compound, space group, case, functional, "average lattice thermal conductivity at room temperature (BTE, r2SCAN) with the atomic mass of one element changed [W/m-K]", maximum directional κ_L at room temperature from the r2SCAN phonon Boltzmann transport equation with one element's mass modified [W/m-K], "r2SCAN BTE phonon thermal conductivity κ_ph in the direction of poorest heat conduction at room temperature, with one element assigned a different mass [W/m-K]", "lattice thermal conductivity anisotropy κ_max/κ_min at room temperature with one element's mass changed (BTE, r2SCAN)", "κ_lat (avg., isotopically pure, 300 K, r2SCAN-BTE, mass of one element modified) [W/m-K]", "mean phonon Γ/ω at room temperature (r2SCAN BTE, atomic mass of one species altered) [%]"
vanadium iridium germanide VIrGe, F-43m, "temperature: 300, mass of: Ir, mass: 300.0", "Boltzmann equation in r2SCAN, with Ir's mass set to 300", 30.16, 30.16, 30.16, 1.00, 30.75, 0.42
wurtz-stannite Cu2CdSiS4, -, "temperature: 300, mass of: Si, mass: 118.7", "Boltzmann equation in r2SCAN, with Si's mass set to 118.7", 4.54, 5.09, 3.89, 1.31, 4.58, 2.80